Within DFT-PBEsol, Li₂RuNbO₆ (Pc, #7) (bands: pbesol) is found to have a frontier d-electron bandwidth W of 2.20 eV, a t_max (frontier d bands) of 0.327 eV and an energy spread of the frontier d-orbital levels of 0.22 eV.